Computed values

Al₅N₂P₃ (R3m, No. 160) was studied in HSE03, where its speed of sound (shear waves, polycrystal) equals 4.726 km/s and its Θ_D (elastic) equals 620.5 K. Within GGA-PBEsol, Ge₂Mg₃O₈Zn (R3̄m, No. 166) is found to have a speed of sound (shear waves, polycrystal) of 4.358 km/s and a Θ_D (elastic) of 667.2 K. Al₅Co₂Ir₂Rh (P4/mmm, No. 123) (fixed RhCo₂Ni₂Al₅ cell) was studied in GGA-PBEsol, where its speed of sound (shear waves, polycrystal) equals 3.768 km/s and its Θ_D (elastic) equals 547.9 K. Within GGA-PBEsol, Ba₃GeOS₄ (R3m, No. 160) is found to have a speed of sound (shear waves, polycrystal) of 1.911 km/s and a Θ_D (elastic) of 211.2 K. Within GGA-PBEsol, HfOZr (P2/m, No. 10) is found to have a speed of sound (shear waves, polycrystal) of 3.235 km/s and a Θ_D (elastic) of 431.2 K. Within MACE-MPA-0+D3(BJ) (machine-learned potential), Cd₃HgSe₃Te₂Zn (Cm, No. 8) is found to have a speed of sound (shear waves, polycrystal) of 1.476 km/s and a Θ_D (elastic) of 159.5 K. Co₂Ga₃HgNi₂ (Fmmm, No. 69) was studied in MACE-MPA-0 (machine-learned potential), where its speed of sound (shear waves, polycrystal) equals 1.982 km/s and its Θ_D (elastic) equals 281.5 K. Be₂Cd₃Se₄Te (Imm2, No. 44) was studied in r²SCAN, where its speed of sound (shear waves, polycrystal) equals 2.055 km/s and its Θ_D (elastic) equals 235.6 K.